At the r2SCAN+SOC level, C5SiV4W2 (P3m1, #156) shows a unit cell volume (Z = 1) of 123.9 Å³ and a volume per atom of 10.32 Å³.
At the HSE06 level, Li2NiO2 (P-3m1) shows a unit cell volume of 41.35 Å³ and a number of formula units Z of 1.
At the PBEsol level, Al3Co2Ni (P4/mmm, #123) shows a unit cell volume of 68.51 Å³ and a number of atoms in the cell of 6.
According to r2SCAN+rVV10, Cl3MgNa (R3c, #161) has a unit cell volume (hexagonal axes, 30 atoms) of 657.0 Å³ and a volume per atom of 21.90 Å³.